[r²SCAN+rVV10] C8H7NO4 in P21/c: cell volume = 765.6 Å³, number of atoms in the cell = 80, volume per atom = 9.570 Å³
[SOGGA] GaZnAu2Y4 in R-3m: cell volume (hexagonal axes) = 531.5 Å³, number of formula units Z = 3
[PET-OMat-S (machine-learned potential)] antiperovskite Cu4N: unit cell volume (5 atoms) = 56.92 Å³
[r²SCAN+rVV10] As3S6I in P-1: volume of the conventional unit cell = 569.6 Å³, number of formula units Z = 2
[DFT (r2SCAN)] HgCo2As2 in I4/mmm: conventional cell volume (Z = 2) = 207.5 Å³, volume per atom = 20.75 Å³
[PET-OMAD-S (machine-learned potential)] Hg4ZnS5 in P3m1: conventional cell volume = 480.7 Å³, number of formula units Z = 2, volume per atom = 24.04 Å³
[DFT (r2SCAN)] Ag7Ir in Fm-3m: conventional cell volume (Z = 4) = 535.7 Å³
[hybrid DFT (HSE06)] TaSr2NO3 in Immm: conventional cell volume = 205.3 Å³, number of atoms in the cell = 14
[DFT (r2SCAN)] CuCaGe2 in Cmcm: volume of the unit cell (16 atoms) = 304.8 Å³, volume per atom = 19.05 Å³
[CHGNet 0.3.0 (machine-learned potential)] C54 TiGe2: cell volume (24 atoms) = 388.2 Å³
[PBE0] Pb3BiP3O12 in Cc: volume of the unit cell (76 atoms) = 1151 Å³
[MACE-MPA-0 (machine-learned potential)] MoTaN2 in P-6m2: conventional cell volume = 42.05 Å³, number of formula units Z = 1
[DFT (r2SCAN)] BaTiS3 in P4mm: volume of the conventional unit cell (5 atoms) = 113.1 Å³
[DFT (r2SCAN)] Pb2Bi4Sb2Te11 in R-3m: cell volume (hexagonal axes) = 2025 Å³, number of atoms in the cell = 57
[DFT (PBEsol)] Ti2HfC3 in Immm: volume of the conventional unit cell = 128.5 Å³, number of atoms in the cell = 12, volume per atom = 10.71 Å³
[SevenNet-l3i5 (machine-learned potential)] Al3IrFe2 in P4/mmm: cell volume (Z = 1) = 74.33 Å³
[DFT (r2SCAN)] Cu2SiSe3 in Cmc21: unit cell volume = 497.1 Å³, number of atoms in the cell = 24
[PET-OMAD-S (machine-learned potential)] elpasolite Cs2NaLaCl6 in Fm-3m: conventional cell volume (40 atoms) = 1297 Å³
[DFT (PBEsol)] AlGaIn2N4 in P3m1: volume of the unit cell = 107.2 Å³, number of formula units Z = 1, volume per atom = 13.40 Å³
[PET-OMat-S (machine-learned potential)] Heusler AlVMn2 in Fm-3m: cell volume V = 196.7 Å³, number of atoms in the cell = 16
[DFT (PBEsol)] Al6NiCo3 in Amm2: cell volume V (20 atoms) = 243.7 Å³, volume per atom = 12.19 Å³
[PET-OMAD-S (machine-learned potential)] GaP in P-6m2: cell volume V (Z = 1) = 34.20 Å³
[DFT (r2SCAN)] SrPt3Al2 in P6/mmm: cell volume V (6 atoms) = 109.4 Å³, volume per atom = 18.24 Å³
[DFT (r2SCAN)] Zn2ScLa in Fm-3m: cell volume V = 364.0 Å³, number of atoms in the cell = 16